Calculated properties

With r2SCAN, we obtain for CsInHfF6 in P312 an energy above hull (E_hull) of 82 meV/atom, a cohesive energy of the solid of 4.98 eV/atom, a crystal density of 4.25 g cm⁻³ and a formation energy per atom including spin-orbit coupling of -3.341 eV/atom.
Calculations on Tl2Co3F8 in C2/m with r²SCAN+U+rVV10 yield an energy above hull (E_hull) of 62 meV/atom, a crystal density of 5.84 g cm⁻³ and a formation energy per atom including spin-orbit coupling of -2.141 eV/atom.
With r2SCAN, we obtain for Tl4CdU3O12 in Im-3m an energy above hull (E_hull) of 0.0 meV/atom, a cohesive energy of the solid of 5.39 eV/atom, a crystal density of 9.46 g cm⁻³ and a formation energy per atom including spin-orbit coupling of -2.393 eV/atom.
With r2SCAN, we obtain for BiTiTaO6 in P-31c an energy above hull (E_hull) of 21 meV/atom, a cohesive energy of the solid of 6.26 eV/atom, a crystal density of 7.60 g cm⁻³ and a formation energy per atom including spin-orbit coupling of -2.643 eV/atom.
Calculations on Sr4MgAg in P21/m with r2SCAN yield an energy above hull (E_hull) of 70 meV/atom, a cohesive energy of the solid of 2.02 eV/atom and a crystal density of 3.23 g cm⁻³.
With r2SCAN, we obtain for phosphorus oxynitride (PON) in P32 an energy above hull (E_hull) of 27 meV/atom, a cohesive energy of the solid of 4.93 eV/atom and a crystal density of 3.02 g cm⁻³.
With r²SCAN+U, we obtain for TaMoO5 in C2/c an energy above hull (E_hull) of 58 meV/atom, a crystal density of 6.98 g cm⁻³ and a formation energy per atom including spin-orbit coupling of -2.530 eV/atom.
With r²SCAN+rVV10, we obtain for C16H10HgN4O2 in P-1 an energy above hull (E_hull) of 249 meV/atom, a cohesive energy of the solid of 5.28 eV/atom, a crystal density of 2.45 g cm⁻³ and a formation energy per atom including spin-orbit coupling of -0.057 eV/atom.
Calculations on barium oxalate (BaC2O4) in P-1 with r2SCAN yield an energy above hull (E_hull) of 77 meV/atom, a cohesive energy of the solid of 6.06 eV/atom and a crystal density of 3.73 g cm⁻³.
With r²SCAN+U, we obtain for Ag2Mn3Cl8 in R-3m an energy above hull (E_hull) of 10 meV/atom and a crystal density of 3.59 g cm⁻³.
Calculations on Na4ScPa3Te8 in R-3m with r²SCAN+rVV10 yield an energy above hull (E_hull) of 15 meV/atom, a cohesive energy of the solid of 4.23 eV/atom, a crystal density of 6.25 g cm⁻³ and a formation energy per atom including spin-orbit coupling of -1.138 eV/atom.
With r2SCAN, we obtain for Rb2RhF6 in P-3m1 an energy above hull (E_hull) of 0.0 meV/atom, a cohesive energy of the solid of 3.82 eV/atom and a crystal density of 4.45 g cm⁻³.
Calculations on calcium tellurite (CaTeO3) in P21 with r2SCAN yield an energy above hull (E_hull) of 16 meV/atom, a cohesive energy of the solid of 4.69 eV/atom, a crystal density of 4.17 g cm⁻³ and a formation energy per atom including spin-orbit coupling of -2.108 eV/atom. As measured, CaTeO3 (phase not stated) has a formation enthalpy of -1123 kJ/mol.
Calculations on KIn(SeO4)2 in R-3 with r2SCAN yield an energy above hull (E_hull) of 0.0 meV/atom, a cohesive energy of the solid of 3.79 eV/atom and a crystal density of 4.05 g cm⁻³.
With r2SCAN, we obtain for CaBi2B4O10 in P-1 an energy above hull (E_hull) of 0.0 meV/atom, a cohesive energy of the solid of 5.90 eV/atom, a crystal density of 5.45 g cm⁻³ and a formation energy per atom including spin-orbit coupling of -2.321 eV/atom.
With r2SCAN, we obtain for GaTiV3Se8 in R3m an energy above hull (E_hull) of 0.0 meV/atom, a cohesive energy of the solid of 4.25 eV/atom and a crystal density of 5.38 g cm⁻³.